Calculated properties

With r2SCAN, we obtain for NaCoZrSe3 (sodium cobalt zirconium selenide) (P21/m, no. 11) a unit cell volume (12 atoms) of 271.6 Å³.

Calculations on NbAuZn2 (Cmmm) with optB88-vdW yield a unit cell volume (Z = 2) of 127.2 Å³.

With PET-OMat-S (machine-learned potential), we obtain for the Ba-Ca-Sn-Bi compound Ba3CaSn2Bi2 (Fmmm, no. 69) a cell volume V of 1171 Å³ and a number of atoms in the cell of 32.

Calculations on MnN (manganese nitride) (I4/mmm, no. 139) with PBEsol yield a unit cell volume of 34.09 Å³ and a number of formula units Z of 2.